First-principles data

crystal & symmetry & method & result \\
\hline
palladium monogermanide & Cmcm & DFT-r2SCAN & unit cell volume 128.9 Å³; number of atoms in the cell 8; volume per atom 16.11 Å³ \\
CrTaSe4 & Cmmm & PET-OMat-S (machine-learned potential) & unit cell volume 271.8 Å³; number of atoms in the cell 12; volume per atom 22.65 Å³ \\
Cs3Ru2Cl9 (cesium ruthenium chloride) & P63/mmc & r²SCAN+rVV10 & unit cell volume (28 atoms) 773.6 Å³ \\
Fe5AlSi4 (iron aluminum silicide) & P4/mmm & MACE-MPA-0 (machine-learned potential) & unit cell volume 104.4 Å³; number of formula units Z 1 \\
In4AlSb5 & I-4m2 & DFT-r2SCAN & unit cell volume 680.2 Å³; number of atoms in the cell 20 \\
CsRbGe2Cl6 & Pm & DFT-PBE & unit cell volume (10 atoms) 360.1 Å³ \\
V2TaNbO8 (vanadium tantalum niobium oxide) & Pm & SevenNet-l3i5 (machine-learned potential) & unit cell volume 140.0 Å³; number of atoms in the cell 12 \\
B2 lanthanum nitride & - & DFT-r2SCAN & unit cell volume (2 atoms) 31.74 Å³ \\
Mg5Cd2In5 & C2/m & DFT-r2SCAN & unit cell volume 548.4 Å³; number of atoms in the cell 24 \\
PdNi2Ge4 & R-3m & DFT (LDA) & unit cell volume (hexagonal axes, Z = 3) 310.1 Å³ \\
theta-Ni2Si & P63/mmc & PET-OMat-S (machine-learned potential) & unit cell volume (6 atoms) 65.68 Å³ \\
Tm-Mg-Ag compound TmMgAg4 & F-43m & DFT-r2SCAN & unit cell volume (Z = 4) 474.5 Å³ \\